{"formula": "quartz (SiO2)", "sg": "P3221, No. 154", "case": "sodium–zirconium complex (Na_i–Zr_Si)", "xc": "PBE0", "remark": "the host may rearrange around Zr_Si–Na_i(-1); the host may rearrange around Na_i(-1)", "binding energy E_b for Zr_Si× + Na_i′ ⇌ (Zr_Si-Na_i)′ (> 0 is attractive) [eV]": 1.11}
{"formula": "m-HfO2", "case": "zirconium–calcium complex (Zr_Hf–Ca_Hf)", "xc": "PBE0", "remark": "the host may rearrange around Ca_Hf–Zr_Hf(0); the host may rearrange around Ca_Hf(0)", "binding energy E_b for Ca_Hf× + Zr_Hf× ⇌ (Ca_Hf-Zr_Hf)× (> 0 is attractive) [eV]": 0.03}
{"formula": "3C-SiC", "sg": "F-43m", "case": "vacancy of C next to interstitial H", "xc": "HSE06", "remark": "the atom fills the vacancy", "binding energy E_b for E_F at the VBM (> 0 is attractive) [eV]": 0.80}
{"formula": "ordered Hf0.5Zr0.5O2", "sg": "Pc, No. 7", "case": "hydrogen–magnesium complex (H_i–Mg_Hf), atomically ordered alloy", "xc": "PBE0", "binding energy E_b for Mg_Hf′′ + H_i• ⇌ (Mg_Hf-H_i)′ (> 0 is attractive) [eV]": 0.80, "binding energy E_b for Mg_Hf′′ + H_i′ ⇌ (Mg_Hf-H_i)′′′ (> 0 is attractive) [eV]": -0.05}